crystal & symmetry & theory & remark & result & experiment \\
\hline
NiS8V4 & C2/m, monoclinic & r²SCAN & - & distance to the convex hull 22 meV/atom; cohesive energy of the solid 4.64 eV per atom; calculated density 3.91 g/cm³ & - \\
GaSnIBr4 & C2/m & r²SCAN+rVV10 & - & distance to the convex hull 60 meV/atom; cohesive energy of the solid 2.74 eV per atom; calculated density 3.47 g/cm³; formation energy with SOC -0.754 eV per atom & - \\
C12H15FN2O4 & C2, monoclinic & r²SCAN+rVV10 & - & distance to the convex hull 212 meV/atom; cohesive energy of the solid 4.77 eV per atom; calculated density 1.61 g/cm³ & - \\
N4SSr8 & F-43m, cubic & r²SCAN+rVV10 & - & distance to the convex hull 70 meV/atom; cohesive energy of the solid 3.84 eV per atom; calculated density 3.68 g/cm³ & - \\
At6Fr2LiTm & Fm-3m, cubic & r²SCAN+rVV10 & 4f levels left out & distance to the convex hull 9 meV/atom; calculated density 6.95 g/cm³; formation energy with SOC -1.272 eV per atom & - \\
CeSeSI2 & C2/m & r²SCAN+rVV10 & - & distance to the convex hull 50 meV/atom; cohesive energy of the solid 3.86 eV per atom; calculated density 4.73 g/cm³; formation energy with SOC -1.254 eV per atom & - \\
fingerite (Cu11O26V6) & - & r²SCAN & - & distance to the convex hull 10 meV/atom; cohesive energy of the solid 4.98 eV per atom; calculated density 4.82 g/cm³ & density 4.776 g/cm³ (fingerite, from X-ray cell) \\
KMgCrF6 & P-31c & r²SCAN+U & - & distance to the convex hull 8 meV/atom; calculated density 2.83 g/cm³ & - \\
CsKO & R3m, rhombohedral & r²SCAN+rVV10 & - & distance to the convex hull 46 meV/atom; cohesive energy of the solid 2.67 eV per atom; calculated density 3.87 g/cm³ & - \\
C16H12N2O5Zn & P21, monoclinic & r²SCAN+rVV10 & - & distance to the convex hull 189 meV/atom; cohesive energy of the solid 5.24 eV per atom; calculated density 1.79 g/cm³ & - \\
C14H8CuN8 & Cc, monoclinic & r²SCAN+rVV10 & - & distance to the convex hull 291 meV/atom; cohesive energy of the solid 5.31 eV per atom; calculated density 1.75 g/cm³ & - \\
C8H7Cl2N3S & P-1, triclinic & r²SCAN+rVV10 & - & distance to the convex hull 317 meV/atom; cohesive energy of the solid 4.72 eV per atom; calculated density 1.65 g/cm³ & - \\
Ag2AuRbS2 & C2/m, monoclinic & r²SCAN+rVV10 & - & distance to the convex hull 20 meV/atom; cohesive energy of the solid 3.33 eV per atom; calculated density 5.88 g/cm³; formation energy with SOC -0.474 eV per atom & - \\
As4K2Zn5 & Cmcm, orthorhombic & r²SCAN & - & distance to the convex hull 2 meV/atom; cohesive energy of the solid 2.32 eV per atom; calculated density 4.96 g/cm³ & - \\
Hf3N2O3 & Cm, monoclinic & r²SCAN & - & distance to the convex hull 20 meV/atom; cohesive energy of the solid 7.62 eV per atom; calculated density 9.12 g/cm³; formation energy with SOC -2.964 eV per atom & - \\
AgBi5Se8 & F-43m, cubic & r²SCAN+rVV10 & - & distance to the convex hull 69 meV/atom; cohesive energy of the solid 3.02 eV per atom; calculated density 6.81 g/cm³; formation energy with SOC -0.241 eV per atom & - \\
CrO8Sr4Ta & Cmmm, orthorhombic & r²SCAN+U & - & distance to the convex hull 0.0 meV/atom; calculated density 6.07 g/cm³; formation energy with SOC -3.178 eV per atom & - \\
Ba6O15Pd5 & C2, monoclinic & r²SCAN & - & distance to the convex hull 2 meV/atom; cohesive energy of the solid 4.70 eV per atom; calculated density 6.61 g/cm³ & - \\
CsSc(CO3)2 & C2/c & r²SCAN & - & distance to the convex hull 20 meV/atom; cohesive energy of the solid 5.94 eV per atom; calculated density 3.44 g/cm³ & - \\
Cs2F6RbY & Fm-3m, cubic & r²SCAN & - & distance to the convex hull 11 meV/atom; cohesive energy of the solid 4.72 eV per atom; calculated density 4.09 g/cm³ & - \\
Na2Pd3O4 & Immm & r²SCAN & - & distance to the convex hull 0.0 meV/atom; cohesive energy of the solid 3.86 eV per atom; calculated density 6.49 g/cm³ & density 6.5 g/cm³ (orthorhombic, X-ray density, X-ray diffraction) \\
Ni3PtO2(BO3)2 & C2/m & r²SCAN+U & - & distance to the convex hull 0.0 meV/atom; calculated density 6.42 g/cm³; formation energy with SOC -1.696 eV per atom & - \\
C14H18Cl4 & P21/c, monoclinic & r²SCAN+rVV10 & - & distance to the convex hull 92 meV/atom; cohesive energy of the solid 4.49 eV per atom; calculated density 1.51 g/cm³ & - \\
CuO4PdZn & Imma, orthorhombic & r²SCAN+U & - & distance to the convex hull 0.0 meV/atom; calculated density 6.52 g/cm³ & - \\